Calculated properties

monoclinic Mg₄SnSiO₈ (P2/m) by PBE -> unit-cell volume 144.3 Å³, number of formula units Z 1, volume per atom 10.31 Å³
orthorhombic Ca₂Y₄Au₄ZnAgIn₆ (Imm2) by PBEsol -> unit-cell volume (Z = 2) 799.7 Å³, volume per atom 22.21 Å³
rhombohedral ScIn₂O₂ (R3̄m) by r2SCAN -> unit-cell volume (hexagonal axes) 249.4 Å³, number of atoms in the cell 15
tetragonal PdB (I4/mmm) by PBEsol -> unit-cell volume (8 atoms) 105.8 Å³
tetragonal Cs₃ScF₆ (P4/mnc) by r2SCAN -> unit-cell volume (20 atoms) 438.8 Å³
trigonal NbMoSi₄C₆ (P3m1) by MACE-MPA-0 (machine-learned potential) -> unit-cell volume 139.3 Å³, number of formula units Z 1
orthorhombic MgSnSiO₅ (Amm2) by rigid-ion Morse (force field) -> unit-cell volume (Z = 4) 363.5 Å³
Ga2Al4P3Sb3 (P-4m2) by PBEsol -> unit-cell volume 292.8 Å³, number of formula units Z 1
Mg2GaSbO6 (R3) by r2SCAN -> unit-cell volume (hexagonal axes, 30 atoms) 311.1 Å³
orthorhombic Mg₂CdZnTe₄ (Pmm2) by vdW-DF3-opt1 -> unit-cell volume 258.7 Å³, number of formula units Z 1
monoclinic Cd₂Pb₂P₃Sb (C2) by PET-MAD-S 1.6 (machine-learned potential) -> unit-cell volume 465.3 Å³, number of formula units Z 2, volume per atom 29.08 Å³
orthorhombic InGa₄Sb₅ (Imm2) by LDA -> unit-cell volume 578.4 Å³, number of formula units Z 2
cubic Ag₇Cu (Fm3̄m) by GFN1-xTB (tight binding) -> unit-cell volume (Z = 4) 587.7 Å³, volume per atom 18.37 Å³
orthorhombic FrCsMnF₅ (Pmmm) by HSE06 -> unit-cell volume (Z = 1) 184.0 Å³
tetragonal CdPb₄Se₅ (I4̄m2) by GFN1-xTB (tight binding) -> unit-cell volume (20 atoms) 710.4 Å³
monoclinic Sc₃GaN₄ (P2/m) by r2SCAN -> unit-cell volume 183.8 Å³, number of formula units Z 2, volume per atom 11.49 Å³
orthorhombic Sc₄Mn₂Pb₅ (Ibam) by PBE -> unit-cell volume (44 atoms) 1020 Å³, volume per atom 23.19 Å³
orthorhombic ZrPd₃Si₅ (Imm2) by PBEsol -> unit-cell volume (Z = 2) 302.6 Å³, volume per atom 16.81 Å³
rock-salt KBr (Fm3̄m) by PBE+D3 -> unit-cell volume 283.0 Å³, number of formula units Z 4, volume per atom 35.37 Å³
Cs4SrMg3F12 (R-3m) by r2SCAN -> unit-cell volume (hexagonal axes) 1053 Å³, number of formula units Z 3, volume per atom 17.55 Å³
Ti6CuAl2 (P-62m) by BEEF-vdW -> unit-cell volume 148.6 Å³, number of atoms in the cell 9
tetragonal TiV₂O₆ (P4₂/mnm) by r2SCAN -> unit-cell volume (18 atoms) 179.6 Å³
trigonal Hf₄Ta₂AlC₅ (P3̄m1) by r2SCAN -> unit-cell volume (24 atoms) 319.7 Å³
tetragonal Co₂Al₃ (I4/mmm) by r2SCAN -> unit-cell volume 121.5 Å³, number of atoms in the cell 10
monoclinic FeInCrF₆ (C2) by r2SCAN+U -> unit-cell volume 294.5 Å³, number of formula units Z 2
triclinic Nb₅V₃Au₄ (P1) by r2SCAN -> unit-cell volume (12 atoms) 200.2 Å³
AgTaS3 (Pnma) by r2SCAN -> unit-cell volume (20 atoms) 459.0 Å³
trigonal LaScO₃ (P3m1) by r2SCAN -> unit-cell volume 69.47 Å³, number of atoms in the cell 5
monoclinic ZrSiGe₂ (Cm) by PBEsol -> unit-cell volume 474.0 Å³, number of atoms in the cell 24, volume per atom 19.75 Å³
cubic NiAg₇ (Fm3̄m) by EAM (force field) -> unit-cell volume 527.2 Å³, number of formula units Z 4
tetragonal RhPd (I4₁/amd) by WC -> unit-cell volume (8 atoms) 113.4 Å³
rhombohedral Tl₂PbGeBr₆ (R3) by BLYP -> unit-cell volume (hexagonal axes) 1256 Å³, number of atoms in the cell 30